Simulation summary

Q: What does PBEsol give for CrRhTe (F-43m)?
A: The cell volume is 221.8 Å³, the number of formula units Z is 4 and the volume per atom is 18.48 Å³.

Task: estimate the MACE-MPA-0 (machine-learned potential) result for HfSiO4 (hafnium orthosilicate) (P21/c).
Answer: unit cell volume (12 atoms) 120.6 Å³ and volume per atom 10.05 Å³

Task: estimate the PBEsol result for Mo2VRh (P4/mmm).
Answer: unit cell volume (Z = 1) 57.14 Å³ and volume per atom 14.29 Å³

Task: estimate the r²SCAN result for LaFe2C2 (I4/mmm).
Answer: cell volume V 123.2 Å³ and number of atoms in the cell 10

Q: What does vdW-DF3-opt2 give for NbMoN (P4/nmm)?
A: The unit cell volume (6 atoms) is 74.12 Å³ and the volume per atom is 12.35 Å³.

Q: What does PBE give for tetragonal perovskite PTO?
A: The volume of the unit cell is 70.26 Å³ and the number of atoms in the cell is 5.

Task: estimate the PBE result for Tb2Zr2Co3P8 (P-4m2).
Answer: unit cell volume 241.5 Å³ and number of formula units Z 1

Q: What does r²SCAN give for RbY4Se4 (I4/mmm)?
A: The conventional cell volume is 519.3 Å³, the number of atoms in the cell is 18 and the volume per atom is 28.85 Å³.